First-principles data

When HfV5W2 (I4/mmm) is calculated with PBEsol, the min. optical phonon freq. at Γ (imag. as negative) is 106.5 cm-1, the phonon-induced electrical resistivity parallel to the basal plane at 300 K is 23.01 μΩ cm, the 300 K lattice-scattering resistivity along c is 22.52 μΩ cm, the electron-phonon coupling constant λ is 1.162 and the electronic mean free path at T = 300 K is 2.298 nm. When LaPt3Al2 (P6/mmm) (+2.25% shear strain between [0001] and [11-20]) is calculated with PET-OMAD-S (machine-learned potential), the min. optical phonon freq. at Γ (imag. as negative) is -36.22 cm-1. When HRhS2 (Pmn21) ((010)-plane biaxial strain: +2%, cell clamped out of plane) is calculated with PET-OMAD-S+D3(BJ) (machine-learned potential), the min. optical phonon freq. at Γ (imag. as negative) is 96.99 cm-1. When LiAg2Sc3O6 (C2/m) is calculated with PBEsol, the min. optical phonon freq. at Γ (imag. as negative) is 68.63 cm-1, the average high-frequency dielectric constant is 5.062 and the static refractive index n(0) averaged over directions is 2.250. When Zr2Pt2AlSb (I-42d) (with the lattice vectors of Zr2Ni2AlSb) is calculated with PBEsol, the min. optical phonon freq. at Γ (imag. as negative) is 112.1 cm-1. We ran PBEsol on ZnTiO3 (Cmc21) (+1.5% strain applied along the [010] axis) and found that its min. optical phonon freq. at Γ (imag. as negative) is 31.50 cm-1, its average high-frequency dielectric constant is 6.088 and its static refractive index n(0) averaged over directions is 2.467. When Cu2STe (I-42d) is calculated with PBEsol, the min. optical phonon freq. at Γ (imag. as negative) is 55.90 cm-1. We ran HSE06 on Li2AlRhO4 (P2/m) and found that its min. optical phonon freq. at Γ (imag. as negative) is 157.8 cm-1. We ran MACE-MPA-0 (machine-learned potential) on HfRuCuSi2 (I-4m2) ((001) biaxial strain, ε = +2.25%) and found that its min. optical phonon freq. at Γ (imag. as negative) is 78.43 cm-1. When K2NbF4 (I4/mmm) is calculated with PBEsol, the min. optical phonon freq. at Γ (imag. as negative) is -90.59 cm-1. We ran PBEsol on InGaS2 (Pmn21) (-1.6% strain applied along the [010] axis) (remark: doubtful: it relaxed to a cell whose proportions differ from the given one's by over 8%) and found that its min. optical phonon freq. at Γ (imag. as negative) is 49.27 cm-1, its average lattice thermal conductivity at 300 K is 5.173 W m-1 K-1 and its directionally averaged lattice thermal conductivity at 300 K without isotope scattering is 5.208 W m-1 K-1. We ran r2SCAN on Cs2CaS2 (Ibam) (with the lattice vectors of Cs2CaSe2) and found that its min. optical phonon freq. at Γ (imag. as negative) is 17.56 cm-1, its average high-frequency dielectric constant is 3.158 and its static refractive index n(0) averaged over directions is 1.777. We ran HSEsol on marcasite IrN2 and found that its min. optical phonon freq. at Γ (imag. as negative) is 182.0 cm-1. We ran HSE06 on La2MgCd (P4/mmm) and found that its min. optical phonon freq. at Γ (imag. as negative) is 80.52 cm-1. When Ba3SrHf2S8 (C2) is calculated with PET-OMat-S (machine-learned potential), the min. optical phonon freq. at Γ (imag. as negative) is 45.93 cm-1. We ran r²SCAN+D3(BJ) on YPSe4 (P-1) (pressure: 0.5 GPa) and found that its min. optical phonon freq. at Γ (imag. as negative) is 56.53 cm-1. When TaVSi (P4/nmm) is calculated with PBEsol, the min. optical phonon freq. at Γ (imag. as negative) is 106.8 cm-1. We ran r2SCAN on YPd (Cmcm) (uniaxial strain ∥ [010]: +2.4%, transverse dimensions constant) and found that its min. optical phonon freq. at Γ (imag. as negative) is 89.57 cm-1. Experimentally, unstrained CsH (Fm-3m) has a refractive index of 1.28 (at 589 nm). We ran PBEsol on CsH (Pm-3m) ((111) biaxial strain, ε = +3%) and found that its min. optical phonon freq. at Γ (imag. as negative) is 281.7 cm-1, its average high-frequency dielectric constant is 3.845, its static refractive index n(0) averaged over directions is 1.961 and its signed birefringence (nε − nω) is -0.005. When Se (Cmme) is calculated with LDA, the min. optical phonon freq. at Γ (imag. as negative) is 47.85 cm-1. When Ti2ZrS5Se (P3m1) is calculated with rVV10, the min. optical phonon freq. at Γ (imag. as negative) is 26.63 cm-1. We ran HSE06 on LiNi2Sb (Fm-3m) and found that its min. optical phonon freq. at Γ (imag. as negative) is 138.1 cm-1. We ran HSE03 on NaICl2 (R-3m) and found that its min. optical phonon freq. at Γ (imag. as negative) is -75.48 cm-1. We ran PBEsol on ScRhCu2 (I4/mmm) and found that its min. optical phonon freq. at Γ (imag. as negative) is 150.7 cm-1, its phonon-induced electrical resistivity parallel to the basal plane at 300 K is 11.70 μΩ cm, its 300 K lattice-scattering resistivity along c is 9.645 μΩ cm, its electron-phonon coupling constant λ is 0.143 and its electronic mean free path at T = 300 K is 19.74 nm.